* monoclinic Nb3Ta2C4 [No. 12]: r2SCAN meta-GGA interband ε_2 averaged over 800–2500 nm 42